| Compound | Symmetry | Method | Result |
|---|---|---|---|
| orthorhombic Zr2VPd3Si3 | Amm2 | PBE | unit cell volume 285.2 Å³; number of formula units Z 2 |
| cubic CsCdCl3 | Pm-3m | PBEsol | unit cell volume 141.3 Å³; number of formula units Z 1 |
| trigonal Na2Nb2Se3Te | P3m1 | mBEEF | unit cell volume (8 atoms) 169.0 Å³; volume per atom 21.12 Å³ |
| (NH4)8(ClO4)(IO4)7 | P1 | HSE06+D3 | unit cell volume (80 atoms) 880.8 Å³ |
| tetragonal ordered In0.2Ga0.8N | I-4m2 | PBEsol | unit cell volume 242.7 Å³; number of atoms in the cell 20 |
| tetragonal Hf3Sc3Ru4Ni2 | I4/mmm | MACE-MPA-0 (machine-learned potential) | unit cell volume (24 atoms) 397.4 Å³ |
| cubic LuCu6O8Br | Fm-3m | r2SCAN | unit cell volume (Z = 4) 768.6 Å³; volume per atom 12.01 Å³ |
| orthorhombic Ca2PdPt5Al4 | Cmmm | PET-OMat-S (machine-learned potential) | unit cell volume 432.2 Å³; number of atoms in the cell 24 |